Calculated properties

Crystal	Space group	Method	Result
trigonal calcium aluminum silicide CaAl2Si2	P-3m1	DFT-r2SCAN	unit cell volume (Z = 1) 105.0 Å³; volume per atom 21.00 Å³
Al3B3N5As	Amm2	rev-vdW-DF2	cell volume 306.8 Å³; number of formula units Z 2; volume per atom 12.78 Å³
rhombohedral intermetallic Y4Au2Zn	R-3m	DFT-r2SCAN	volume of the unit cell (hexagonal axes, Z = 3) 533.0 Å³
orthorhombic titanium iridium oxide TiIrO4	Cmmm	DFT (LDA)	volume of the unit cell 123.1 Å³; number of atoms in the cell 12
hexagonal intermetallic Ti4Mg3	P6/mmm	DFT-PBEsol	unit-cell volume 128.1 Å³; number of formula units Z 1
La4Ir3RhAu2	Cm	MACE-MPA-0 (machine-learned potential)	unit-cell volume (20 atoms) 475.0 Å³
antifluorite beryllium carbide	-	rVV10	conventional cell volume (Z = 4) 81.36 Å³
orthorhombic hafnium zirconium nitride Hf3ZrN4	Imm2	DFT-PBE	volume of the unit cell 189.4 Å³; number of atoms in the cell 16